Computed values

MgCu<sub>2</sub>GeTe<sub>3</sub>Se (space group #8); GGA-PBEsol; transverse speed of sound in a polycrystal: 1.940 km/s; elastic Debye temperature: 217.7 K
Ru<sub>3</sub>Ag<sub>2</sub>Cu<sub>2</sub> (space group #107); GGA-PBEsol; formation energy: 0.31 eV/atom
Heusler Ni<sub>2</sub>ZrAl; revPBE+D3; volume: 13.7 Å³/atom
tetragonal scheelite LuNbO<sub>4</sub>, Ti substituting for Nb; HSE; transition level above valence band (+1/-1): 1.16 eV; transition level below conduction band (+1/-1): 4.19 eV
KRbSrZn<sub>2</sub>Se<sub>4</sub> (space group #8); r²SCAN; mean distance from the Sr site to its 10 nearest neighbours: 3.292 Å
ZnGaGeN3 (space group P21), (101) surface; r²SCAN; surface energy: 1.84 J/m2
Hf<sub>0.25</sub>Sc<sub>0.75</sub>B<sub>2</sub> (space group #191), substitutionally disordered alloy; r²SCAN; formation energy: -0.95 eV/atom
Tl<sub>2</sub>PbCu(NO<sub>2</sub>)<sub>6</sub> (space group #69); r²SCAN; electron effective mass: 1.40 m_e
rhombohedral SnSb<sub>2</sub>Te<sub>4</sub>(0001) with a rhombohedral Ga<sub>2</sub>O<sub>3</sub>(0001) overlayer; r2SCAN+rVV10; work of separation: 0.42 J/m²; shortest distance across: 2.88 Å; interface dipole: 1.07 eV
C<sub>10</sub>H<sub>10</sub>ClFN<sub>2</sub>OS (space group #2); r2SCAN+rVV10; field gradient Vzz (F): 27.3 ×10²¹ V/m²; field gradient's asymmetry (F): 0.17
V5Si (space group Cmmm); GGA-PBEsol; bulk modulus: 203 GPa
CsNbSBr4 (space group C2); r2SCAN, an upper bound; depth of the polar well: 65.5 meV per atom; barrier to reversing the polarisation: 65.5 meV per atom